r2SCAN+U predicts that rubidium iron pyrophosphate (P2<sub>1</sub>/c, monoclinic) has a cell volume of 603.7 Å³ and a number of formula units Z of 4.
r2SCAN gives Au<sub>2</sub>CdPbS<sub>2</sub>Se<sub>2</sub> (Fmm2, orthorhombic) a unit cell volume of 854.4 Å³ and a number of atoms in the cell of 32.
HSE06 predicts that Ag<sub>4</sub>CaBi<sub>2</sub> (R-3m, rhombohedral) has a cell volume (hexagonal axes, 21 atoms) of 496.8 Å³.
r2SCAN predicts that MoFe<sub>2</sub>Rh (I4/mmm, tetragonal) (remark: doubtful) has a conventional cell volume (8 atoms) of 106.3 Å³.
PBEsol predicts that ZnFeP<sub>2</sub>O<sub>7</sub> (P1, triclinic) has a conventional cell volume of 123.6 Å³ and a number of formula units Z of 1.
MACE-MPA-0 (machine-learned potential) predicts that InGaAs<sub>2</sub> (Pmm2, orthorhombic) has a cell volume of 107.1 Å³, a number of formula units Z of 1 and a volume per atom of 26.78 Å³.
PBE+D3 predicts that iodine (Fmmm, orthorhombic) has a conventional cell volume (8 atoms) of 336.8 Å³.
PBEsol predicts that Cr<sub>2</sub>Co<sub>3</sub>Ir<sub>3</sub> (Fmmm, orthorhombic) (remark: doubtful) has a cell volume V of 385.0 Å³ and a number of formula units Z of 4.
PBEsol predicts that Au<sub>2</sub>AgCu (Fm-3m, cubic) has a unit cell volume of 250.1 Å³, a number of formula units Z of 4 and a volume per atom of 15.63 Å³.
r2SCAN predicts that perovskite YbCoO<sub>3</sub> has a unit cell volume of 200.6 Å³ and a number of atoms in the cell of 20.
WC gives MgHf<sub>2</sub>Zr (P4mm, tetragonal) a unit cell volume of 88.04 Å³ and a number of formula units Z of 1.
r2SCAN predicts that MgZrPd2Ag2In2 (P-4m2) has a unit cell volume of 145.4 Å³ and a number of atoms in the cell of 8.
r2SCAN predicts that MgSn<sub>2</sub>ZnTe<sub>4</sub> (P2/m, monoclinic) has a volume of the conventional unit cell of 228.8 Å³ and a number of formula units Z of 1.
HSEsol gives SrCaGa (P4/nmm, tetragonal) a conventional cell volume (6 atoms) of 200.4 Å³.
mBEEF gives Sr<sub>2</sub>IrH<sub>5</sub> (I4mm, tetragonal) a conventional cell volume (16 atoms) of 227.0 Å³.
PBEsol gives Cs<sub>2</sub>Rb<sub>2</sub>Ag<sub>2</sub>PAs (Pm, monoclinic) a unit cell volume of 261.7 Å³ and a number of formula units Z of 1.
PET-OMAD-S+D3(BJ) (machine-learned potential) gives Sr<sub>3</sub>AlGaAs<sub>4</sub> (C2, monoclinic) a cell volume V (Z = 4) of 905.9 Å³.
r2SCAN gives MnFeIr4Ga8 (C2/m) a volume of the unit cell (28 atoms) of 420.3 Å³.
r2SCAN gives Ba2MgCd6 (P-3m1) a volume of the conventional unit cell (9 atoms) of 258.6 Å³ and a volume per atom of 28.73 Å³.
r2SCAN gives Ti<sub>4</sub>Pt<sub>2</sub>B<sub>9</sub> (P3m1, trigonal) a volume of the unit cell of 285.3 Å³ and a number of formula units Z of 2.
PET-MAD-S 1.6 (machine-learned potential) predicts that potassium hexafluorophosphate (Fm-3m, cubic) has a conventional cell volume (32 atoms) of 607.3 Å³ and a volume per atom of 18.98 Å³.
HSE06 gives Cr<sub>2</sub>Sn (I4/mmm, tetragonal) a unit cell volume of 83.97 Å³ and a number of formula units Z of 2.
r2SCAN predicts that ordered Cd<sub>0.2</sub>Zn<sub>0.8</sub>O (I-4m2, tetragonal) has a unit cell volume of 251.8 Å³ and a number of atoms in the cell of 20.
MACE-MPA-0 (machine-learned potential) gives titanium monoxide (P-62m, hexagonal) a cell volume V (6 atoms) of 61.83 Å³ and a volume per atom of 10.31 Å³.